Simulation summary

With DFT-HSE06, we obtain for Cd1 S4 Sn1 Tl2 [P4/nbm] a calculated least direct gap of 1.47 eV.